Simulation summary

Calculations on AgAuF4(101) (I4/mcm) covered by BeF2(10-10) (P3121) with r²SCAN+rVV10 yield a separation work of 0.639 J/m^2, a shortest interatomic distance across the interface of 1.60 Å and an interface dipole (ID) of 0.508 eV.
Calculations on Cs2Er2PaS6 (C2/m) with r²SCAN+rVV10 shifted to the HSE06 gap (remark: 4f levels left out) yield a calculated excess of the optical onset over the energy gap of 0.03 eV, an E_onset (direct absorption, α = 10/μm) of 4.70 eV, a direct absorption coefficient at 589 nm of 3.7 per μm and an ideal solar cell efficiency for a 0.5 μm thick absorber with direct absorption only of 18.5 %.
With r2SCAN, we obtain for In4SnBi (Pmmn) a calculated band gap of 0.00 eV.
With r2SCAN, we obtain for orthorhombic TaNb14Pd (Cmmm) a partial DOS of Ta 5d states at EF per eV and Ta atom of 1.01, a partial DOS of Nb 4d states at EF per eV and Nb atom of 0.96 and a partial DOS of Pd 4d states at EF per eV and Pd atom of 0.25.